Computed values

* N3 Nb2 Zr1 (space group I4/mmm, No. 139): MACE-MPA-0 (machine-learned potential) conventional cell volume (Z = 2) 138.4 Å³
* ordered PbCdS1.5Se0.5 (space group R-3m, No. 166): PET-OMAD-S (machine-learned potential) conventional cell volume (hexagonal axes, 24 atoms) 555.1 Å³
* AlOF (space group Pmmn): PBE+D3(BJ) conventional cell volume 60.22 Å³, number of atoms in the cell 6, volume per atom 10.04 Å³
* La2 Sb1 (space group Pnma, No. 62): GGA-PBEsol (remark: doubtful: it relaxed to a cell whose proportions differ from the given one's by over 8%) conventional cell volume (12 atoms) 363.4 Å³, volume per atom 30.28 Å³
* As5 In6 P1 (space group P3m1, No. 156): r²SCAN conventional cell volume 336.2 Å³, number of atoms in the cell 12
* C1 Ti6 (space group P-31m, No. 162): PET-OMAD-S (machine-learned potential) conventional cell volume 106.4 Å³, number of formula units Z 1, volume per atom 15.20 Å³
* Hf1 O25 Ta9 (space group P-1, No. 2): r²SCAN conventional cell volume 850.5 Å³, number of atoms in the cell 70
* Eu2 Ge2 O1 S6 Zn1 (space group P-42_1m, No. 113): r²SCAN conventional cell volume 539.5 Å³, number of formula units Z 2
* Zn2SnGeN4 (space group Pmn21): GGA-PBEsol conventional cell volume (16 atoms) 196.8 Å³
* Cd6 S3 Se2 Te1 (space group P31m, No. 157): Stillinger-Weber (force field) conventional cell volume 326.1 Å³, number of atoms in the cell 12
* Mo1 Pt2 (space group Immm, No. 71): GGA-PBEsol conventional cell volume 89.18 Å³, number of atoms in the cell 6
* LiZrPdAl (space group P42/mmc): rMS-RPBEl conventional cell volume (Z = 2) 130.9 Å³, volume per atom 16.36 Å³